r2SCAN+rVV10 predicts that a bixbyite Gd2O3(110)/tetragonal MgF2(100) stack has an interfacial work of separation of 0.975 J/m^2, a minimum atom–atom distance between film and substrate of 1.95 angstrom and an interface dipole Δ of -2.02 eV.
r2SCAN+rVV10 gives a body-centered cubic K(110)/rhombohedral MoS2(0001) stack (remark: this method failed a lab check: work of separation) an interfacial work of separation of 0.68 J/m^2.
r2SCAN+rVV10 predicts that R-3m RbLaO2(0001) on I41/a CaZnF4(112) has an interfacial work of separation of 0.23 J/m^2, a minimum atom–atom distance between film and substrate of 2.90 angstrom and an interface dipole Δ of -0.80 eV.
r2SCAN+rVV10 predicts that a cubic PbS(100)/matlockite-type PbBrF(001) stack, fit 2 has an interfacial work of separation of 0.265 J/m^2, a minimum atom–atom distance between film and substrate of 3.42 angstrom and an interface dipole Δ of 0.0745 eV.
r2SCAN+rVV10 gives P21/m ZrSe3(001) on Pnma GeS(100), fit 2 an interfacial work of separation of 0.327 J/m^2, a minimum atom–atom distance between film and substrate of 3.62 angstrom and an interface dipole Δ of 0.0270 eV.
r2SCAN+rVV10 predicts that a rhombohedral SmSI(0001)/trigonal ZrSe2(0001) stack has an interfacial work of separation of 0.21 J/m^2, a minimum atom–atom distance between film and substrate of 3.59 angstrom and an interface dipole Δ of -0.11 eV.
r2SCAN+rVV10 predicts that a cubic perovskite KTaO3(110)/2H delafossite AgAlO2(10-10) stack has an interfacial work of separation of 0.684 J/m^2, a minimum atom–atom distance between film and substrate of 1.98 angstrom and an interface dipole Δ of -1.19 eV.
r2SCAN+rVV10 gives Fm-3m HfB12(100) on P21/c TaON(100) (remark: this method failed a lab check: work of separation) an interfacial work of separation of 2.35 J/m^2.
r2SCAN+rVV10 predicts that a tetragonal CdAs2(100)/InSe(0001) (P-6m2) stack has an interfacial work of separation of 0.25 J/m^2, a minimum atom–atom distance between film and substrate of 2.93 angstrom and an interface dipole Δ of 0.35 eV.
r2SCAN+rVV10 predicts that Fm-3m TaN(100) on P63/mmc BaAgSb(10-10) (remark: this method failed a lab check: work of separation) has an interfacial work of separation of 0.731 J/m^2.
r2SCAN+rVV10 predicts that an anosovite-type Ta3N5(001)/rhombohedral InSe(0001) stack has an interfacial work of separation of 0.490 J/m^2, a minimum atom–atom distance between film and substrate of 2.91 angstrom and an interface dipole Δ of 0.275 eV.
r2SCAN+rVV10 predicts that a rhombohedral NiCl2(0001)/hexagonal MoTe2(0001) stack has an interfacial work of separation of 0.291 J/m^2, a minimum atom–atom distance between film and substrate of 3.93 angstrom and an interface dipole Δ of 0.348 eV.